DFT results

## TiHf$_7$O$_{16}$ [P1, No. 1]
r²SCAN results
cell volume: 263.8 Å³
number of formula units Z: 1

## Ga$_2$MgEr$_2$ [P4/mbm, No. 127]
r²SCAN results
conventional cell volume: 224.7 Å³
number of formula units Z: 2

## Sc2CoZn [P4/mmm]
r²SCAN results
cell volume: 68.52 Å³
number of formula units Z: 1

## CdK$_2$SiTe$_4$ [I$\bar{4}$2m, No. 121]
r²SCANh results
volume of the conventional unit cell: 537.9 Å³
number of atoms in the cell: 16

## Zn$_6$Ag$_2$Mg [C2/m, No. 12]
PBEsol results
cell volume (18 atoms): 270.8 Å³

## Cs$_3$SbTe$_3$ [R3m, No. 160]
LDA results
unit cell volume (hexagonal axes, Z = 3): 888.0 Å³

## Pd$_5$Ru [C2/m, No. 12]
r²SCAN results
unit-cell volume (12 atoms): 176.1 Å³
volume per atom: 14.67 Å³

## WMoPbBaO$_8$ [I$\bar{4}$, No. 82]
SCAN results
volume of the conventional unit cell (24 atoms): 374.9 Å³
volume per atom: 15.62 Å³

## CuZr [P4/nmm, No. 129]
PET-OMat-S (machine-learned potential) results
conventional cell volume (4 atoms): 69.94 Å³

## Zn$_2$Ag$_2$MgSr [P$\bar{3}$m1, No. 164]
PET-MAD-S 1.6 (machine-learned potential) results
cell volume (6 atoms): 130.1 Å³
volume per atom: 21.68 Å³

## VS$_2$H [R3m, No. 160]
HSE06+D3 results
unit-cell volume (hexagonal axes, 12 atoms): 156.8 Å³
volume per atom: 13.06 Å³

## Ag$_5$PTe$_4$Br$_2$ [Amm2, No. 38]
r²SCAN+rVV10 results
unit cell volume: 653.8 Å³
number of atoms in the cell: 24

## CuClI [C2/m, No. 12]
rev-vdW-DF2 results
volume of the conventional unit cell (12 atoms): 310.8 Å³

## PdWTe$_3$Se [P3m1, No. 156]
PBEsol results
unit cell volume: 141.4 Å³
number of atoms in the cell: 6
volume per atom: 23.57 Å³

## HgCs$_2$O$_2$ [I4/mmm, No. 139]
PBE results
volume of the unit cell (10 atoms): 301.6 Å³

## Mn2Al13 [P-1]
r²SCAN results
cell volume (Z = 1): 233.1 Å³
volume per atom: 15.54 Å³

## Ta4Pd [I4/m]
r²SCAN results
volume of the unit cell: 174.2 Å³
number of formula units Z: 2

## La$_3$Rb$_4$SbS$_8$ [R$\bar{3}$m, No. 166]
r²SCAN+rVV10 results
unit cell volume (hexagonal axes, Z = 3): 1419 Å³
volume per atom: 29.56 Å³

## SrCo$_3$C$_4$O$_{12}$ [R3, No. 146]
r²SCAN+U results
volume of the unit cell (hexagonal axes): 637.8 Å³
number of atoms in the cell: 60

## SbGa$_3$P$_4$ [P3m1, No. 156]
LDA results
conventional cell volume: 175.3 Å³
number of formula units Z: 1

## cabriite (SnCuPd$_2$)
PBEsol results
unit cell volume: 241.9 Å³
number of formula units Z: 4

## AlFeHf [Amm2, No. 38]
r²SCAN results
unit cell volume: 374.2 Å³
number of atoms in the cell: 24
volume per atom: 15.59 Å³

## ZnCd$_3$SeTe$_3$ [R3m, No. 160]
optB88-vdW results
volume of the unit cell (hexagonal axes): 799.7 Å³
number of formula units Z: 3

## BaFeF5 [Cm]
r²SCAN results
volume of the conventional unit cell (Z = 4): 413.0 Å³